First-principles data

With LAK, we obtain for NaS4I in #141 a ΔE_f of -0.16 eV atom⁻¹.
Calculations on Ta4NiP in #124 with r2SCAN+rVV10 yield a ΔE_f of -0.52 eV atom⁻¹.
With r2SCAN0, we obtain for Tl2HfF6 in P-3m1 a ΔE_f of -3.24 eV atom⁻¹.
Calculations on chalcopyrite LiInTe2 in I-42d with r2SCAN+rVV10 yield a ΔE_f of -0.75 eV atom⁻¹.
Calculations on LaPTe in P21/m with HSE06 yield a ΔE_f of -1.44 eV atom⁻¹.
With r²SCAN, we obtain for Hf3MoC4 in #166 a ΔE_f of -0.80 eV atom⁻¹.
With r²SCAN, we obtain for Sc2Cr3O12 in Pbcn a ΔE_f of -2.42 eV atom⁻¹.
Calculations on ZrBr2 in R3m with r2SCAN+rVV10 yield a ΔE_f of -1.51 eV atom⁻¹. In the lab, ZrBr2 (phase not stated) shows a formation enthalpy of -418 kJ/mol, or -1.44 eV/atom.